ScHf2Sn (Cmcm), element: Sc | r²SCAN, harmonic | ratio of the frequencies just above and just below the lowest phonon gap in r2SCAN (1 for a gapless spectrum) 1 | r2SCAN zero-point vibrational energy 24.4 meV/atom | harmonic vibrational entropy at 298 K from r2SCAN 152.8 J/(mol K) | average vibrational frequency of Sc (r2SCAN) 169 cm^-1 | ⟨F⟩_Sc (r²SCAN) 78 N/m | RMS displacement of Sc along one axis at 0 K (r2SCAN) 0.0489 Å
Sc2InSe (P63/mmc, #194) | r²SCAN, harmonic | ratio of the frequencies just above and just below the lowest phonon gap in r2SCAN (1 for a gapless spectrum) 1 | r2SCAN zero-point vibrational energy 29.5 meV/atom | harmonic vibrational entropy at 298 K from r2SCAN 146.8 J/(mol K)
TiV2C2 (Immm, #71), element: C | r²SCAN, harmonic | ratio of the frequencies just above and just below the lowest phonon gap in r2SCAN (1 for a gapless spectrum) 1.57 | r2SCAN zero-point vibrational energy 79.9 meV/atom | harmonic vibrational entropy at 298 K from r2SCAN 73.0 J/(mol K) | average vibrational frequency of C (r2SCAN) 641 cm^-1 | ⟨F⟩_C (r²SCAN) 300 N/m | RMS displacement of C along one axis at 0 K (r2SCAN) 0.0491 Å
Zr2BeGeTe (P-6m2, #187), element: Ge | r²SCAN+rVV10, harmonic | ratio of the frequencies just above and just below the lowest phonon gap in r2SCAN (1 for a gapless spectrum) 1.38 | r2SCAN zero-point vibrational energy 44.9 meV/atom | harmonic vibrational entropy at 298 K from r2SCAN 138.0 J/(mol K) | average vibrational frequency of Ge (r2SCAN) 208 cm^-1 | ⟨F⟩_Ge (r²SCAN) 221 N/m | RMS displacement of Ge along one axis at 0 K (r2SCAN) 0.0364 Å
AgSn2Sb3 (Cc) | r²SCAN+rVV10, harmonic | ratio of the frequencies just above and just below the lowest phonon gap in r2SCAN (1 for a gapless spectrum) 1 | r2SCAN zero-point vibrational energy 21.2 meV/atom | harmonic vibrational entropy at 298 K from r2SCAN 268.8 J/(mol K)
Ti2TaP6TeO24 (R3, #146) | r²SCAN, harmonic | ratio of the frequencies just above and just below the lowest phonon gap in r2SCAN (1 for a gapless spectrum) 1.12 | r2SCAN zero-point vibrational energy 93.1 meV/atom | harmonic vibrational entropy at 298 K from r2SCAN 551 J/(mol K)
NiNbO4 (I41md, #109) | harmonic phonons (r²SCAN, with PBEsol+U's Born charges) | ratio of the frequencies just above and just below the lowest phonon gap in r2SCAN (1 for a gapless spectrum) 1.11 | r2SCAN zero-point vibrational energy 68.9 meV/atom | harmonic vibrational entropy at 298 K from r2SCAN 106.8 J/(mol K) | isochoric heat capacity at 298 K from r2SCAN harmonic lattice dynamics 112.8 J/(mol K)
Cu3MoAsSe3 (R3m, #160) | r²SCAN, harmonic | ratio of the frequencies just above and just below the lowest phonon gap in r2SCAN (1 for a gapless spectrum) 1.21 | r2SCAN zero-point vibrational energy 31.4 meV/atom | harmonic vibrational entropy at 298 K from r2SCAN 273.6 J/(mol K)
Y2WO6 (P42/mnm, #136) | r²SCAN, harmonic | ratio of the frequencies just above and just below the lowest phonon gap in r2SCAN (1 for a gapless spectrum) 1.09 | r2SCAN zero-point vibrational energy 64.4 meV/atom | harmonic vibrational entropy at 298 K from r2SCAN 184.5 J/(mol K) [experiment: Y2WO6 (P2/c): standard entropy 155 J/(mol K)]
Na2AuAs (Cmcm, #63) | r²SCAN, harmonic | ratio of the frequencies just above and just below the lowest phonon gap in r2SCAN (1 for a gapless spectrum) 1 | r2SCAN zero-point vibrational energy 23.1 meV/atom | harmonic vibrational entropy at 298 K from r2SCAN 166.0 J/(mol K)
ZrNb8 (I4/mmm) | r²SCAN, harmonic | ratio of the frequencies just above and just below the lowest phonon gap in r2SCAN (1 for a gapless spectrum) 1 | r2SCAN zero-point vibrational energy 25.7 meV/atom | harmonic vibrational entropy at 298 K from r2SCAN 333.9 J/(mol K)
MgNi3O4 (Pm-3m, #221) | harmonic phonons (r²SCAN, with PBEsol+U's Born charges) | ratio of the frequencies just above and just below the lowest phonon gap in r2SCAN (1 for a gapless spectrum) 1 | r2SCAN zero-point vibrational energy 63.2 meV/atom | harmonic vibrational entropy at 298 K from r2SCAN 139.2 J/(mol K) | isochoric heat capacity at 298 K from r2SCAN harmonic lattice dynamics 158.4 J/(mol K) | harmonic ρc_v(298 K) from r2SCAN 3.62 MJ/(m³·K)